Simulation summary

* Hf$_{2}$InNa$_{2}$O$_{2}$N$_{3}$ [R$\bar{3}$m]: HSE06 E$_{form}$ -1.6 eV atom⁻¹
* Au2Cu3In [P-62m]: PET-OMat-S (machine-learned potential) c$_{44}$ 35.93 GPa, Poisson's ratio (Voigt–Reuss–Hill average) 0.396, longitudinal wave speed c$_{L}$ in a polycrystal 3.595 km/s, speed of sound (shear waves, polycrystal) 1.495 km/s, elastic Debye temperature θ$_{D}$ 200.6 K
* HoSb [Fm-3m]: r2SCAN+rVV10 unscreened plasma frequency 2.47 eV, rms Fermi velocity ⟨v_F²⟩^(1/2) 7.74 ×10⁵ m/s, resistivity–mean free path product (ρλ) 63.2 ×10⁻¹⁶ Ω m²
* KAgSe [P4/nmm], holes: r2SCAN+SOC (remark: The undoped crystal's own electrons and holes change the coefficient by 10 μV/K or more up to 10¹⁸ per cm³ at 900 K, and the second set's often at heavier doping and lower temperature too. Those values hang on the gap, and on giving electrons and holes the same relaxation time. r2SCAN usually makes a gap too narrow. HSE06 gives these bands a gap of 1.34 eV) maximum S²σ/τ at 300 K 9.9 ×10¹⁰ W/(m K² s), maximum S²σ/τ at 600 K 27 ×10¹⁰ W/(m K² s), maximum S²σ/τ at 900 K 42 ×10¹⁰ W/(m K² s)
* Nd$_{4}$O$_{4}$Se$_{3}$ [Amm2]: r2SCAN shear modulus 34.6 GPa, Young modulus 91.8 GPa, Poisson's ratio σ 0.33, ρ 6.60 g/cm³, incompressibility K 87.1 GPa, A^U 3.3 [measured: density 6.86 g/cm³ (X-ray density)]
* Ta6Nb5Ir [Immm]: r2SCAN worst-axis resistivity scaling figure of merit ρ$_{0}$ × λ 10.3 ×10⁻¹⁶ Ω m²
* Co$_{5}$Ir$_{4}$ [I4/mmm]: vdW-DF2 density of states N(E) averaged over approximately E$_{F}$ ± 0.4 eV 1.487 states/eV per atom, spin polarization near the Fermi level 0.37 %, maximum local spin moment 0.653 μ_B
* perovskite CrTlO$_{3}$, (010) facet, O-terminated, with Cr beneath, from the bulk band edges: HSE06 E$_{vac}$ − E$_{VBM}$ 6.7 eV